With HSE06 hybrid DFT, we obtain for V4NiZn (P4/mmm) a unit cell volume of 76.21 Å³ and a number of formula units Z of 1.

Calculations on MnCo (Pmma, no. 51) with HSE06 hybrid DFT yield a unit cell volume (Z = 2) of 39.38 Å³ and a volume per atom of 9.845 Å³.

Calculations on Ti2InC MAX phase with AM05 yield a unit cell volume (8 atoms) of 117.1 Å³ and a volume per atom of 14.64 Å³.

With rev-vdW-DF2, we obtain for GeBi4Te7 (P-3m1, no. 164) a unit cell volume of 400.2 Å³, a number of formula units Z of 1 and a volume per atom of 33.35 Å³.

Calculations on Mn2PtTe (Cmme, no. 67) with r2SCAN meta-GGA yield a unit cell volume (Z = 4) of 356.6 Å³.

With PET-OMat-S (machine-learned potential), we obtain for Zr3Ti2N5 (I4/mmm) a unit cell volume of 225.4 Å³, a number of atoms in the cell of 20 and a volume per atom of 11.27 Å³.

With r2SCAN meta-GGA, we obtain for B7NP6 (R3m, no. 160) a unit cell volume (hexagonal axes, Z = 3) of 456.3 Å³ and a volume per atom of 10.86 Å³.

Calculations on WPt5 (P-62m, no. 189) with SevenNet-0 (machine-learned potential) yield a unit cell volume of 94.26 Å³ and a number of formula units Z of 1.

Calculations on Ga7As2Sb5 (R3m, no. 160) with PET-OMAD-S+D3(BJ) (machine-learned potential) yield a unit cell volume (hexagonal axes, Z = 3) of 1087 Å³.

With TPSS, we obtain for hexagonal indium nitride a unit cell volume (4 atoms) of 63.98 Å³.

With AM05, we obtain for Cd2Hg3STe4 (R3m, no. 160) a unit cell volume (hexagonal axes) of 989.6 Å³ and a number of formula units Z of 3.

With PET-OMat-S (machine-learned potential), we obtain for Ti3Nb3SnSb (R3, no. 146) a unit cell volume (hexagonal axes, 24 atoms) of 441.3 Å³.

Calculations on Pb3MgSe2Te2 (R3m) with r2SCAN meta-GGA yield a unit cell volume (hexagonal axes) of 718.3 Å³ and a number of atoms in the cell of 24.

With PET-OMat-S (machine-learned potential), we obtain for NaIBr2 (P63/mmc, no. 194) a unit cell volume (8 atoms) of 317.9 Å³ and a volume per atom of 39.74 Å³.

With r²SCAN+rVV10, we obtain for Cs2LiSbCl6 (Fm-3m, no. 225) a unit cell volume of 1130 Å³ and a number of atoms in the cell of 40.

Calculations on SrPb3Ti4O12 (Amm2, no. 38) with MACE-MPA-0+D3(BJ) (machine-learned potential) yield a unit cell volume (Z = 2) of 502.4 Å³ and a volume per atom of 12.56 Å³.

Calculations on BaCa3O4 (Cmmm, no. 65) with r²SCAN-L yield a unit cell volume of 249.8 Å³, a number of formula units Z of 2 and a volume per atom of 15.62 Å³.

With revPBE, we obtain for beryllonite (sodium beryllium phosphate) a unit cell volume (Z = 12) of 970.2 Å³.

Calculations on LiTi2TcIn2 (P4/mmm, no. 123) with r2SCAN meta-GGA yield a unit cell volume of 104.0 Å³ and a number of atoms in the cell of 6.

With r²SCAN+U, we obtain for SrLaMnTaO6 (Pc, no. 7) a unit cell volume of 265.4 Å³ and a number of atoms in the cell of 20.

Calculations on IrNiSi4 (P4/mmm, no. 123) with AM05 yield a unit cell volume of 84.15 Å³ and a number of formula units Z of 1.

With DFT (PBEsol), we obtain for Heusler LuPd2In (Fm-3m) a unit cell volume (Z = 4) of 290.0 Å³ and a volume per atom of 18.12 Å³.

Calculations on HfNbCSb (P-3m1, no. 164) with SOGGA yield a unit cell volume (8 atoms) of 128.3 Å³ and a volume per atom of 16.04 Å³.

With DFT (PBEsol), we obtain for CoCuPt2NiAl5 (Amm2, no. 38) a unit cell volume (Z = 2) of 259.7 Å³.